compound  space group  method  result
Au₃YP₂  Fd3̄m  r²SCAN+rVV10  unit cell volume (Z = 16) 1860 Å³
RuSiO₄  P2₁  r2SCAN  conventional cell volume 677.4 Å³; number of atoms in the cell 60